Task: estimate the DFT-r2SCAN result for CaZnSi in P6₃/mmc, No. 194.
Answer: highest phonon energy ħω_max 44 meV

Q: What does r2SCAN+rVV10 give for AuAsTe in Pca2₁, No. 29?
A: The hydrostatic pressure coefficient of the energy gap is -140 meV/GPa, the computed band-gap deformation potential dE_g/d ln V is 4.10 eV, the computed dE_g^dir/d ln V is 2.74 eV and the bulk modulus −V(∂P/∂V) is 29.4 GPa.

Q: What does r2SCAN+rVV10 shifted to the HSE06 gap give for LiAgMgBr₄ in Imma, No. 74?
A: The E_onset (direct absorption, α = 1/μm) is 4.19 eV, the computed offset of the absorption onset above the band gap is 0.06 eV, the E_onset (direct absorption, α = 10/μm) is 5.36 eV, the direct optical absorption coefficient α at λ = 589 nm is 0.00 per μm and the ideal solar cell efficiency for a 0.5 μm thick absorber with direct absorption only is 0.0 %.

Q: What does DFT-r2SCAN give for Li₆UO₆ in R3̄m, No. 166 (at 600 K)?
A: The upper cut-off frequency enclosing 50% of the integrated spectral thermal conductivity κ(ω) for 100 nm grains is 78 cm^-1 and the upper cut-off frequency enclosing 90% of the integrated spectral thermal conductivity κ(ω) for 100 nm grains is 259 cm^-1.

Task: estimate the DFT-PBEsol result for In₇P₃AsSb₃ in R3m, No. 160 (remark: metallic, and in good metals electrons carry most of the heat; the lattice part leaves out scattering by electrons, so may be too high).
Answer: lowest q = 0 optical phonon frequency ν_opt (minus sign if imaginary) 21.78 cm^-1, κ_l,avg (300 K) 7.082 W m⁻¹ K⁻¹, phonon thermal conductivity perpendicular to the c-axis at 300 K 8.000 W m⁻¹ K⁻¹, c-axis κ_lat at 300 K 5.247 W m⁻¹ K⁻¹ and κ_l,avg (300 K, no isotope scattering) 7.104 W m⁻¹ K⁻¹

Task: estimate the DFT-r2SCAN result for V15Mn in Cmmm.
Answer: nearest-neighbour bond length d(V–Mn) 2.54 Å and shortest V–V distance 2.56 Å

Task: estimate the HSE06 + SOC result for electrons in CaPdBN in P4/nmm.
Answer: thermopower S with 1e+18 carriers/cm³ at 900 K -22 μV K⁻¹, thermopower S with 1e+19 carriers/cm³ at 900 K -28 μV K⁻¹, thermopower S with 1e+20 carriers/cm³ at 900 K -74 μV K⁻¹ and thermopower S with 1e+21 carriers/cm³ at 900 K -104 μV K⁻¹

Q: What does DFT-r2SCAN give for the 121Sb Mössbauer spectrum of Ti₆RhSb₂ in P6̄2m, No. 189?
A: The antimony isomer shift referenced to InSb is 2.09 mm/s, the Sb quadrupole interaction eQV_zz is -2.62 mm/s, the V_zz(Sb) is 5.98 ×10²¹ V/m² and the electric field gradient asymmetry η at the antimony nucleus is 0.00.